First-principles data

| Crystal | Space group | Method | Magnetocrystalline energy [meV per magnetic atom] |
|---|---|---|---|
| InVF3 | C2/m | r2SCAN with spin–orbit coupling | 0.014 |
| V-Pt-Al compound VPt₆Al | P4/mmm | r2SCAN with spin–orbit coupling | 1.2 |